| crystal | space group | functional | colour parameter L* | redness (a*) | yellowness (b*) | metric chroma C*_ab |
|---|---|---|---|---|---|---|
| ZnPd5Sc3 | P6_3/mcm | r²SCAN | 71 | 2 | 1 | 2 |